Computed values

With DFT-r2SCAN, we obtain for SnPdTi [No. 194] a unit cell volume of 104.9 Å³, a number of formula units Z of 2 and a volume per atom of 17.48 Å³.

Calculations on MoSnSe$_5$ [No. 1] with r²SCAN+rVV10 yield a conventional cell volume of 1388 Å³ and a number of formula units Z of 8.

With DFT-PBEsol, we obtain for K₄ZnPAs [R3m] a conventional cell volume (hexagonal axes, 21 atoms) of 723.6 Å³.

Calculations on BaSrCu$_3$CmO$_7$ [No. 25] with DFT-r2SCAN yield a cell volume V (13 atoms) of 170.7 Å³.

With GFN1-xTB (tight binding), we obtain for InAlP2 [P3m1] a cell volume (12 atoms) of 287.6 Å³.

Calculations on TaZrBa$_2$O$_6$ [No. 123] with DFT-PBEsol yield a cell volume V (Z = 1) of 140.7 Å³ and a volume per atom of 14.07 Å³.

With DFT-PBE, we obtain for HfLu$_2$SiO$_7$ [No. 8] a unit-cell volume of 317.7 Å³ and a number of formula units Z of 2.

With DFT-r2SCAN, we obtain for Ni$_4$CoBaAs$_3$ [No. 63] a unit cell volume (36 atoms) of 557.6 Å³.